Computed values

According to r2SCAN, Ba3O8Ta2 in No. 166 has a unit cell volume (hexagonal axes) of 681.9 Å³, a number of formula units Z of 3 and a volume per atom of 17.48 Å³.
At the MACE-MPA-0+D3(BJ) (machine-learned potential) level, gahnite (Al2O4Zn) shows a unit cell volume of 536.7 Å³ and a number of atoms in the cell of 56.
At the MACE-MPA-0 (machine-learned potential) level, Pd4SiGe3 in I4mm shows a cell volume V (16 atoms) of 248.0 Å³.
At the r2SCAN level, kesterite-type Cu2S4SnZn shows a unit cell volume of 317.0 Å³, a number of formula units Z of 2 and a volume per atom of 19.81 Å³.
At the r2SCAN level, Ge3Sc4 in No. 220 shows a volume of the conventional unit cell (Z = 4) of 562.8 Å³ and a volume per atom of 20.10 Å³.
According to r2SCAN, BeCd6SeTe6 in No. 160 has a unit cell volume (hexagonal axes, 42 atoms) of 1374 Å³.
At the r2SCAN level, WPt9Al2 in P4/mmm shows a cell volume (12 atoms) of 179.6 Å³ and a volume per atom of 14.97 Å³.
According to PET-OMAD-S (machine-learned potential), In6O in No. 166 has a conventional cell volume (hexagonal axes, Z = 6) of 1280 Å³ and a volume per atom of 30.47 Å³.
According to LDA, AsGa3InP3 in No. 8 has a conventional cell volume of 347.8 Å³ and a number of formula units Z of 2.
At the PBEsol level, Nb6VAl in Pm-3 shows a unit cell volume (Z = 1) of 134.8 Å³.
At the MS2 level, Cu in Fm-3m shows a conventional cell volume of 45.17 Å³ and a number of atoms in the cell of 4.
According to r2SCAN, BaGa2O4 in No. 9 has a conventional cell volume of 455.6 Å³ and a number of formula units Z of 4.
At the LDA level, Ir3O8Rh in No. 65 shows a unit cell volume of 247.9 Å³ and a number of formula units Z of 2.
According to r2SCAN, elpasolite-type F6GaK2Na has a cell volume V of 554.4 Å³ and a number of formula units Z of 4.
At the r2SCAN level, C12Li2Na in No. 191 shows a unit cell volume of 131.4 Å³, a number of formula units Z of 1 and a volume per atom of 8.760 Å³.
At the r2SCAN+rVV10 level, HfO3Tl2 in No. 62 shows a unit cell volume (Z = 4) of 498.0 Å³ and a volume per atom of 20.75 Å³.
According to r2SCAN+rVV10, CuTe4Y5 in No. 87 has a volume of the unit cell (Z = 2) of 560.6 Å³.
At the HSE06+D3 level, Xe in No. 69 shows a unit cell volume (8 atoms) of 630.7 Å³ and a volume per atom of 78.84 Å³.
At the PBEsol level, SeZn in No. 160 shows a unit cell volume (hexagonal axes) of 804.4 Å³ and a number of formula units Z of 18.
At the r2SCAN+D3 level, H2LiN in No. 82 shows a cell volume of 241.3 Å³ and a number of atoms in the cell of 32.
According to LDA, C5GeSi4 in No. 160 has a cell volume V (hexagonal axes) of 310.3 Å³, a number of atoms in the cell of 30 and a volume per atom of 10.34 Å³.
At the r2SCAN+rVV10 level, FeGaLa2N4 in No. 5 shows a unit cell volume (Z = 4) of 455.7 Å³.
According to SCAN+rVV10, Ba2IrSe6Zn in No. 225 has a unit cell volume of 1007 Å³ and a number of formula units Z of 4.
At the LDA level, GeMoTi in No. 160 shows a cell volume (hexagonal axes) of 152.2 Å³ and a number of atoms in the cell of 9.